First-principles data

Compound; Space group; Functional; ΔE_coh (DMC − DFT) [eV atom⁻¹]
I8Li6Mg; No. 225; diffusion Monte Carlo on cohesion (with LDA's fixed nodes, against r²SCAN); 0.10
double perovskite Ba2MgO6Te; -; diffusion Monte Carlo on cohesion (with LDA's fixed nodes, against r²SCAN); -0.25
N7Si4SrY; No. 186; diffusion Monte Carlo on cohesion (with LDA's fixed nodes, against r²SCAN+rVV10); -0.09
B12BeN2; No. 166; diffusion Monte Carlo on cohesion (with LDA's fixed nodes, against r²SCAN); -0.15
Al2CS; P-3m1; diffusion Monte Carlo on cohesion (with LDA's fixed nodes, against r²SCAN+rVV10); -0.13
Li4P2Sr; No. 166; diffusion Monte Carlo on cohesion (with LDA's fixed nodes, against r²SCAN); -0.02